First-principles data

When negative charge carriers (e⁻) in Ca3Ge2As4 (P2_1/c) is calculated with r²SCAN+SOC (remark: The undoped crystal's own electrons and holes change the coefficient by 10 μV/K or more up to 10¹⁸ per cm³ at 900 K, and the second set's often at heavier doping and lower temperature too. Those values hang on the gap, and on giving electrons and holes the same relaxation time. r2SCAN usually makes a gap too narrow. In the DFT code and without spin-orbit coupling, HSE06 gives these bands a gap of 1.22 eV), the highest power factor over relaxation time (300 K) is 12 ×10¹⁰ W/(m K² s), the highest power factor over relaxation time (600 K) is 27 ×10¹⁰ W/(m K² s) and the highest power factor over relaxation time (900 K) is 39 ×10¹⁰ W/(m K² s).